Calculated properties

barium ytterbium molybdenum oxide (BaYb$_2$Mo$_4$O$_{16}$) in C2/c by r2SCAN -> electron density of states mass 21 m_e, effective density of conduction states at 300 K 2.4e+21 per cm³, distance to the next conduction band of its spin 0.00 eV, distance to the conduction bottom of the other spin 2.77 eV, hole mass 6.9 m_e, hole density of states mass 6.1 m_e
BaPbTa2O6 in P4/mmm, +1% biaxial strain in the (001) plane by PBEsol -> density of states within about 0.2 eV of the Fermi level 0.343 states/eV per atom, energy relative to the unstrained cell 3.337 meV/atom, mean in-plane stress, positive in tension 4.104 GPa
Rh-Ir-Pt compound Rh$_3$IrPt$_{12}$ in P4/mmm by r2SCAN -> bulk modulus 258 GPa
scandium hafnium nitride (ScHf$_4$N$_5$) in R$\bar{3}$m by r2SCAN -> calculated band gap with spin-orbit coupling 0.00 eV
zinc hexafluorozirconate in Fm$\bar{3}$m by r2SCAN -> mean Bader charge (Zn) 1.58 e, mean Bader charge (Zr) 2.91 e, mean Bader charge (F) -0.75 e
C22H26CdN8O6 in P-1 by r²SCAN+rVV10 -> formation energy -0.17 eV per atom
aluminum chromium selenide (AlCr$_4$Se$_8$) in F$\bar{4}$3m by r2SCAN (remark: without LO-TO splitting) -> highest zone-center phonon 339 cm⁻¹
aluminum nitride, Ca atom occupying an Al lattice site neighboring a Be atom occupying an Al lattice site by PBE0 (remark: the host may rearrange around Be_Al–Ca_Al(+2); the host may rearrange around Be_Al–Ca_Al(+1)) -> transition level above valence band (+2/+1) 0.45 eV
glassy In$_2$O$_3$-ZrO$_2$-Al$_2$O$_3$ (molar ratio 57.3:29.1:13.7) by r²SCAN with HSE06's shift (remark: a learned potential made the glass) -> calculated Tauc gap 2.999 eV, refractive index at 633 nm 2.046
trifluoroiodomethane in Cmc2$_1$, biaxial ε$_∥$ = +1.5%, (010) plane by HSE06+D3 -> calculated smallest direct gap 4.797 eV, energy relative to the unstrained cell -0.317 meV/atom, mean in-plane stress, positive in tension 0.141 GPa
lithium lead hafnium fluoride (Li$_2$PbHfF$_8$) in I$\bar{4}$ by r²SCAN with spin–orbit coupling -> valence spin splitting 2 meV, conduction spin splitting 85 meV
Mg-In compound Mg$_{17}$In$_{12}$ in I$\bar{4}$3m by r2SCAN -> shear modulus 10.5 GPa, Young's modulus 29.3 GPa, Poisson ratio 0.39, density 4.43 g/cm³, hydrostatic bulk modulus 45.2 GPa, universal anisotropy index 0.93